Calculated properties

compound & functional & remark & result \\
\hline
amorphous Ge–Te–Se–S (14 at.% Ge, 16 at.% Te, 23 at.% Se and 47 at.% S) & r²SCAN+rVV10 & a learned potential made the glass; this method failed its lab check; its conductivities tend to be low & Allen–Feldman κ at 100 K 0.123 W/mK; Allen–Feldman κ at 150 K 0.130 W/mK; Allen–Feldman κ at 200 K 0.134 W/mK; Allen–Feldman κ at 250 K 0.135 W/mK; Allen–Feldman κ at 400 K 0.138 W/mK; Allen–Feldman κ at 500 K 0.138 W/mK \\
amorphous Ge20Sb13Te67 & r²SCAN+rVV10 & a learned potential made the glass; this method failed its lab check; its conductivities tend to be low & Allen–Feldman κ at 600 K 0.157 W/mK \\